Calculated properties

tetragonal Au₂CuIn in #119 by r2SCAN meta-GGA => CIE L* 87, a* (CIELAB colour) 2, CIELAB b* 4, C* value in CIELAB color space 5
trigonal MnAuSn₂ in #164, 119Sn Mössbauer parameters by r2SCAN meta-GGA => Sn isomer shift δ (vs. CaSnO₃ or SnO₂) 2.12 mm/s, quadrupole splitting ΔEQ of Sn -0.68 mm/s, electric field gradient (EFG) Vzz at tin nuclei 8.21 ×10²¹ V/m², EFG asymmetry (Sn) 0.00
BaCa2Mg in P4mm by r2SCAN meta-GGA => average atomic basin volume of barium from Bader analysis 40.5 Å^3, average atomic basin volume of calcium from Bader analysis 36.6 Å^3, average atomic basin volume of magnesium from Bader analysis 56.1 Å^3
monoclinic Ba₃Sr₂Ca₇ in #10 by r2SCAN meta-GGA => ΔEf 0.1 eV atom⁻¹
monoclinic CaAu₂In₂ in #11 by r2SCAN meta-GGA => optical absorption per unit volume of a small spherical particle in water between 400 and 700 nm 15 μm²/μm³, optical absorption per unit volume of a small spherical particle in water between 700 and 1350 nm 4.1 μm²/μm³
low-temperature monoclinic bismuth phosphate, O-site F (F_O), 4e (0.41, 0.2, 0.12), under optimal growth conditions for forming this defect by r2SCAN with HSE06 band edges (remark: further charges may be stable) => charge-state +1 formation energy (EF at the VB maximum) -2.91 eV, charge-state -1 formation energy (EF at the VB maximum) 5.65 eV
Y2CoPt in P4/mmm by DFT (PBEsol) => atomic volume 19 A^3/atom
Ti3OsIr in P4/mmm by r2SCAN+DMFT at 600 K with a fixed double counting, paramagnetic => charge gap of the paramagnetic DMFT solution 0.0 eV